Calculated properties

According to GGA-PBEsol, Fe₂Co₃Pd₃ (Fmmm) has a unit cell volume (Z = 4) of 396.8 Å³. According to SevenNet-l3i5 (machine-learned potential), Co₂ZnGe₂ (P3̄m1) has a volume of the conventional unit cell of 69.21 Å³, a number of formula units Z of 1 and a volume per atom of 13.84 Å³. At the SevenNet-0 (machine-learned potential) level, LaBiAl2O6 (I-42m) shows a conventional cell volume of 221.0 Å³ and a number of formula units Z of 2. According to GGA-PBE, Ru₂IrAg (Pmmm) has a volume of the conventional unit cell (4 atoms) of 59.72 Å³. At the r2SCAN meta-GGA level, monoclinic barium bismuth oxide (C2/m) shows a volume of the conventional unit cell (20 atoms) of 332.3 Å³. According to r2SCAN+U, barium ferrate(VI) (Pnma) has a conventional cell volume (24 atoms) of 364.1 Å³. According to r2SCAN meta-GGA, La₂Cu₃AgAs₄ (P4̄m2) has a unit cell volume (10 atoms) of 193.0 Å³ and a volume per atom of 19.30 Å³. At the SCAN+rVV10 level, Ba₅Al₆ (P6̄m2) shows a unit cell volume (11 atoms) of 351.9 Å³ and a volume per atom of 31.99 Å³. According to GGA-PBEsol, LiOsO3 (R-3c) has a volume of the conventional unit cell (hexagonal axes, Z = 6) of 291.9 Å³. At the r2SCAN+rVV10 level, Na4CuAgSb2 (C2/m) shows a volume of the unit cell of 396.5 Å³ and a number of atoms in the cell of 16. At the PBE+D3 level, Ga₃AsSb₂ (Imm2) shows a unit cell volume (Z = 2) of 329.8 Å³. At the optPBE-vdW level, Cu₂CrS₄ (P4̄2m) shows a cell volume V (7 atoms) of 147.6 Å³. At the GGA-PBEsol level, diruthenium phosphide (Fm3̄m) shows a cell volume of 165.4 Å³ and a number of formula units Z of 4. At the r2SCAN+rVV10 level, orthorhombic lanthanum gallium oxide (Pnma) shows a volume of the conventional unit cell of 234.2 Å³ and a number of formula units Z of 4. At the r2SCAN+U level, CeY₃(BO₃)₄ (R32) shows a unit cell volume (hexagonal axes) of 757.2 Å³ and a number of atoms in the cell of 60. At the r2SCAN meta-GGA level, TlTi₈Nb₈Sb₇O₄₈ (P1) shows a cell volume of 887.8 Å³ and a number of atoms in the cell of 72. At the r2SCAN meta-GGA level, MgInP₈ (P1̄) shows a conventional cell volume (Z = 1) of 200.1 Å³. At the MACE-MPA-0 (machine-learned potential) level, CaMnZnF₆ (P312) shows a volume of the conventional unit cell (9 atoms) of 128.6 Å³. At the GGA-PBE level, SmCo₄P₂ (P4₂/mnm) shows a unit cell volume of 181.3 Å³ and a number of formula units Z of 2. According to PET-OMat-S (machine-learned potential), Rh₅B₄ (P6₃/mmc) has a unit-cell volume of 196.6 Å³ and a number of formula units Z of 2. According to GGA-PBE, K₂Li₃GaO₄ (P2₁/c) has a unit cell volume of 512.5 Å³, a number of formula units Z of 4 and a volume per atom of 12.81 Å³. At the r2SCAN meta-GGA level, Ga₃PAsSb (C222) shows a volume of the conventional unit cell (Z = 4) of 570.5 Å³. According to HSE06 hybrid DFT, Be4SO3 (Amm2) has a unit-cell volume (16 atoms) of 141.2 Å³. According to PET-OMat-S (machine-learned potential), A15 Zr₃Au (Pm3̄n) has a unit cell volume (8 atoms) of 169.3 Å³ and a volume per atom of 21.16 Å³. According to GGA-PBEsol, Mo₃As₂P (R32) has a cell volume V (hexagonal axes, 18 atoms) of 275.0 Å³. At the r2SCAN+U level, MoO(PO₄) (Cc) shows a cell volume V of 346.9 Å³ and a number of formula units Z of 4. According to r2SCAN+rVV10, 2H-SnS2 (P-3m1) has a cell volume (Z = 1) of 69.10 Å³. At the HSE06 hybrid DFT level, NiP (Cmcm) shows a volume of the unit cell (Z = 4) of 95.97 Å³. At the r2SCAN+rVV10 level, BaGa2Te2Se2 (Cccm) shows a cell volume of 901.9 Å³, a number of atoms in the cell of 28 and a volume per atom of 32.21 Å³. According to GGA-PBE, ordered Al₀.₅Ga₁.₅O₃ (Cm) has a cell volume of 212.0 Å³ and a number of atoms in the cell of 20. According to r2SCAN+rVV10, Tl₂PdSiS₄ (I4/mcm) has a unit cell volume (Z = 4) of 740.2 Å³. At the r2SCAN+rVV10 level, AlTiS₃ (P3̄m1) shows a unit cell volume of 199.4 Å³ and a number of formula units Z of 2.